{"compound": "cubic ordered Ge₀.₁₂₅Si₀.₈₇₅", "space_group": "No. 215", "system": "(110) surface", "method": "band alignment in G0W0 (on r²SCAN's bands)", "surface ionisation energy by G0W0 [eV]": 5.86, "surface electron affinity by G0W0 [eV]": 4.75}
{"compound": "rhombohedral ordered ZnSe₀.₂₅S₀.₇₅", "space_group": "No. 160", "system": "(112̄0) surface", "method": "band alignment in G0W0 (on r²SCAN's bands)", "surface ionisation energy by G0W0 [eV]": 6.95, "surface electron affinity by G0W0 [eV]": 3.80, "margin for making hydrogen at pH 7 by G0W0 [eV]": 0.23, "margin for making oxygen at pH 7 by G0W0 [eV]": 1.70, "limiting margin for splitting neutral water by G0W0 at the most stable face [eV]": 0.23}